1. YMoO3 [#62]: r2SCAN+U F_vib including zero-point energy at 50 K 61 meV/atom, F_vib including zero-point energy at 100 K 59 meV/atom, F_vib including zero-point energy at 200 K 50 meV/atom, F_vib including zero-point energy at 298 K 32 meV/atom, F_vib including zero-point energy at 600 K -59 meV/atom, F_vib including zero-point energy at 1000 K -235 meV/atom
2. BaCaGa4O8 [#44]: r2SCAN meta-GGA formation energy per atom -2.5 eV per atom
3. BaSb2F12 [#2]: r2SCAN+rVV10 exfoliation energy per unit area 17.5 meV/Å², exfoliation energy per atom 28 meV/atom, ionization potential (IP) of the isolated layer 11.24 eV
4. L10 CoNi: r2SCAN meta-GGA formation energy per atom 0.0 eV per atom
5. Sc6WO12 [#148], ε = +2% along [1-100], all other strain components zero: DFT (PBEsol) E_strain 3.239 meV/atom, uniaxial stress (tension positive) 5.045 GPa
6. Sn4OF6 [#19]: r2SCAN meta-GGA (remark: signs depend on the cell's orientation) d14 -10.9 pC/N, d25 -3.3 pC/N, d36 -22.1 pC/N
7. NiNb3(PO4)6 [#1]: r2SCAN+U shifted to the HSE06 gap calculated E_onset − E_g 0.05 eV, absorption threshold for vertical transitions at α = 10 μm⁻¹ 2.61 eV, linear absorption coefficient (direct transitions, 589 nm) 0.88 per μm, photovoltaic efficiency limit of a 0.5 μm film from direct optical transitions 18.2 %
8. BeZn5S4Te2 [#8]: PET-MAD-S 1.6 (machine-learned potential) bulk elastic modulus 66 GPa
9. ZrTiCSe [P-6m2]: r2SCAN meta-GGA Drude plasma frequency 2.59 eV, rms band velocity at the Fermi level 4.05 ×10⁵ m/s, interconnect figure of merit ρλ 35.0 ×10⁻¹⁶ Ω m², ω_p,min 2.06 eV, plasma frequency along the direction where it is highest 2.81 eV, resistivity scaling figure of merit ρλ for the best axis 29.0 ×10⁻¹⁶ Ω m²
10. Na2CN2(010) surface [#12], 4.9-Å-thick slab: r2SCAN+rVV10 E_vac − E_CBM 1.3 eV
11. SrCu4In2 [#140]: r2SCAN meta-GGA bandwidth of hyperbolic dispersion 0.00 eV, average interband contribution to Im(ε) in the 800–2500 nm range 34
12. B2 ScAl [#221]: r2SCAN meta-GGA G 47 GPa, Young's modulus (Y) 119 GPa